Calculated properties

[r2SCAN shifted to the HSE06 gap] Lu2Ge2O7 (space group No. 12): static refractive index n(0) = 1.78, high-frequency dielectric constant = 3.18, index of refraction n for 589 nm light = 1.80, static electronic birefringence = 0.030, birefringence (λ = 589 nm) = 0.032, constringence = 55
[r2SCAN + spin-orbit coupling] Zr2NiAs2 (space group No. 194), free holes (remark: The undoped crystal's own electrons and holes change the coefficient by 10 μV/K or more up to 10²¹ per cm³ at 300 K, up to 10²¹ at 600 K and up to 10²¹ at 900 K, and the second set's often at heavier doping and lower temperature too. Those values, of which some even have their sign reversed, hang on the overlap, and on giving electrons and holes the same relaxation time. r2SCAN can close a real gap. HSE06 gives these bands no gap): Seebeck coefficient (1e+18 cm⁻³ doping, 300 K) = -16 μV K⁻¹, Seebeck coefficient (1e+19 cm⁻³ doping, 300 K) = -16 μV K⁻¹, Seebeck coefficient (1e+20 cm⁻³ doping, 300 K) = -15 μV K⁻¹
[DFT-LDA] FePd2Cu (space group No. 139), (100) face, 9.7-Å-thick slab: total magnetic moment per atom = 0.95 μB/atom
[HSE06 hybrid DFT] GeSbSe (space group No. 12): calculated energy band gap of an isolated layer = 0.84 eV
[r2SCAN with HSE06 band edges] Ba4RhSbO8 (space group Cmmm), K on Ba's site, site 4j at 0 0.14 0.5, in the growth that favours it most (remark: further charges may be stable): formation energy E_f of the defect with charge -1 for a Fermi level at the top of the valence band = 1.60 eV
[HSE06 + spin-orbit coupling] CoAuSe2 (space group No. 166), free holes: Seebeck coefficient (1e+18 cm⁻³ doping, 900 K) = -64 μV K⁻¹, Seebeck coefficient (1e+19 cm⁻³ doping, 900 K) = 66 μV K⁻¹, Seebeck coefficient (1e+20 cm⁻³ doping, 900 K) = 155 μV K⁻¹
[r2SCAN+rVV10] LuOCl (space group No. 166): calculated band-gap energy = 4.93 eV
[r2SCAN meta-GGA] Ni3Rh3Ga2 (space group Pmmm): elastic constant C44 = 126 GPa, elastic constant C55 = 136 GPa, elastic constant C66 = 23.5 GPa
[r2SCAN meta-GGA] Ti7Ga2 (space group No. 164): intensity reflection coefficient at 450 nm = 53 %, intensity reflection coefficient at 550 nm = 54 %, intensity reflection coefficient at 633 nm = 52 %, intensity reflection coefficient at 650 nm = 52 %
[r2SCAN meta-GGA] WMo2O6 (space group No. 136), (100) face, 9.8-Å-thick slab: mean distance to the closest neighbouring atom = 1.911 angstrom, vertical distance between the film's topmost and bottommost nuclei = 9.907 angstrom, shortest interatomic distance = 1.825 angstrom
[r2SCAN+rVV10] CrTiSe4 (space group No. 10): magnetization = 0.22 T, electron spin polarisation at εF = 51 %
[r2SCAN+U] Ba4CoNbO8 (space group Cmmm), at 300 K: lattice thermal conductivity along the a axis = 4.5 W/mK, κ_lat (b axis) = 3.7 W/mK, κ_lat (c axis) = 4.5 W/mK
[r2SCAN meta-GGA] Ag2TlPO4 (space group No. 121), in the unit cell of Na2TlPO4: lowest ω_opt(Γ) (< 0 if imaginary) = -45.31 1/cm
[r2SCAN+rVV10] Rb4P2Se9 (space group No. 15): shear modulus = 8.2 GPa, Young's modulus of elasticity = 21.0 GPa, Poisson's ratio (μ) = 0.28, density = 3.86 g cm⁻³, K = 16.2 GPa, AU = 0.50
[r2SCAN+U] LiNiAsO4 (space group No. 62): energy above the convex hull = 5 meV per atom, density = 4.59 g cm⁻³
[r2SCAN+rVV10 with HSE06 band edges] F-43m GaAs(110) on Fm-3m LaP(100): valence band offset Ev(GaAs) − Ev(LaP) = -0.36 eV, conduction band offset Ec(GaAs) − Ec(LaP) = 0.88 eV
[r2SCAN+rVV10] FrCmCl4 (space group No. 2): phonon cutoff frequency = 266 1/cm, maximum ωLO(Γ) = 266 1/cm, arithmetic mean of the phonon frequencies = 126 1/cm, Debye temperature ΘD based on the mean phonon frequency ⟨ω⟩ = 242 K, largest phonon DOS gap = 0 1/cm, phonon zero-point energy EZP = 23.5 meV per atom
[r2SCAN meta-GGA] CaLaAg2 (space group No. 225): shear modulus = 19.9 GPa, Young's modulus of elasticity = 52.7 GPa, Poisson's ratio (μ) = 0.32, density = 6.22 g cm⁻³, K = 50.2 GPa, AU = 0.15
[r2SCAN meta-GGA] Ta6AlSn (space group No. 200): perceptual lightness L* = 80, CIELAB red-green coordinate a* = -2, b* coordinate in CIELAB colour space = 3, C* (CIELAB color) = 4
[r2SCAN meta-GGA] Sn6SiO8 (space group No. 216): lattice parameter a = 10.36 angstrom
[r2SCAN+rVV10] C32H28CaO14PbS4 (space group No. 12), (010) face, terminated by 2 H, with C2S beneath, from the bulk band edges: surface electron affinity = 2.64 eV
[r2SCAN meta-GGA] β-Si3N4: average linear thermal expansion coefficient at 300 K = 1.1 ppm/K, average linear thermal expansion coefficient between 300 and 1000 K = 2.6 ppm/K, mean linear CTE at 300 K (full QHA) = 1.1 ppm/K, average Gruneisen parameter at 300 K = 0.40, (∂P/∂T)_V at 300 K = 0.84 MPa/K, ZPE-induced relative change in equilibrium volume = 0.70 % of volume; vs measured: linear thermal expansion coefficient = 2.8 10⁻⁶/K (β, ceramic), Grüneisen parameter = 0.72 (β)
[r2SCAN with HSE06's shift] amorphous 94.2HfO2–5.8Ta2O5 (mol%) (remark: a learned potential made the glass): calculated Tauc gap = 5.013 eV, real part of the refractive index at 633 nm = 2.112
[r2SCAN + spin-orbit coupling] Li4FeIrO6 (space group No. 5): Fe orbital moment for magnetization along [0.94 0 1] = 0.023 Bohr magnetons, Ir orbital moment for magnetization along [0.94 0 1] = 0.224 Bohr magnetons, orbital magnetic moment of iron with spins along the b axis = 0.033 Bohr magnetons, orbital magnetic moment of iridium with spins along the b axis = 0.233 Bohr magnetons
[vdW-DF-cx] monoclinic InNbO4: isotropic shear modulus = 63.8 GPa, polycrystalline elastic modulus E = 170 GPa, isotropic transverse contraction ratio = 0.334, elastic stiffness c11 = 249 GPa, elastic stiffness c12 = 145 GPa, elastic stiffness c13 = 144 GPa
[r2SCAN meta-GGA] Tc3Ge5 (space group No. 52): maximum on-site magnetic moment = 0.48 Bohr magnetons, magnetization = 0.09 T, absolute spin polarisation at the Fermi level = 75 %, energy by which FM order is favored over the best competing order = 14 meV per magnetic atom
[r2SCAN meta-GGA] Ti2Ta3W (space group No. 2), (01-1) face: γ_surf = 2.49 J/m^2
[r2SCAN+rVV10 with HSE06 band edges] SrCaMgSbAs (space group No. 36), vacant Mg site: unpaired-spin count for q = +4 = 0.00, unpaired-spin count for q = +3 = 1, unpaired-spin count for q = +2 = 0.00, unpaired-spin count for q = -2 = 0.00
[r2SCAN+U] Li3CrV2O6 (space group C2/m): bulk modulus = 132 GPa
[SCAN] WRuSi2 (space group No. 187): average volume per atom = 14.1 A^3/atom
[GGA-PBEsol] BaZrO3 (space group No. 65): lowest ω_opt(Γ) (< 0 if imaginary) = 62.01 1/cm
[r2SCAN meta-GGA] Si(110) contacted by Ca5Si3, with interfacial In: γ_int = 0.48 J/m^2